At the hybrid DFT (HSE06) level, the Te_Sb-Be_Ga complex in GaSb (remark: shallow levels aren't counted) shows an only stable charge of 0 e.